formula; symmetry; theory; result
Mn₂AlGa₂; Cmmm; MACE-MPA-0 (machine-learned potential); "unit cell volume (10 atoms) 142.1 Å³; volume per atom 14.21 Å³"
TiNbMo₆; Amm2; r2SCAN; conventional cell volume (Z = 2) 253.8 Å³
InVSi2O6; C2/c; PBE+U; "cell volume V 492.8 Å³; number of formula units Z 4"
Y2Ni2In; Immm; HSE06; cell volume V (10 atoms) 199.2 Å³
CoCu₅; C2/m; SevenNet-l3i5 (machine-learned potential); cell volume (12 atoms) 140.1 Å³
ZrNbN2; Pmma; r2SCAN; "unit-cell volume 90.69 Å³; number of atoms in the cell 8; volume per atom 11.34 Å³"
Mg₂CdSe₃; Cc; r2SCAN; unit cell volume (24 atoms) 650.2 Å³
Rb4Br3Cl; Im-3m; MACE-MPA-0 (machine-learned potential); conventional cell volume (16 atoms) 569.9 Å³
Pt₂Te; P6₃/mmc; PET-OMat-S (machine-learned potential); "volume of the conventional unit cell 119.7 Å³; number of formula units Z 2; volume per atom 19.94 Å³"
In₃Ga₃Se₅Te; Cm; MACE-MPA-0+D3(BJ) (machine-learned potential); "cell volume 672.7 Å³; number of formula units Z 2"
paraelectric barium aluminate; -; MS2; "unit cell volume 207.7 Å³; number of formula units Z 2"
LaHf₃N₄; P6₃/mmc; r2SCAN; "conventional cell volume 206.9 Å³; number of formula units Z 2; volume per atom 12.93 Å³"
TaMo₈; I4/mmm; EAM (force field); cell volume (18 atoms) 284.9 Å³
TaOsIrZn; F4̄3m; r2SCAN; "cell volume (Z = 4) 236.8 Å³; volume per atom 14.80 Å³"
thallium calcium bromide (TlCaBr₃); Cmcm; r2SCAN; cell volume (20 atoms) 656.2 Å³
Sr₂Y₂Se₅; C2/m; r2SCAN; "volume of the unit cell 551.7 Å³; number of atoms in the cell 18"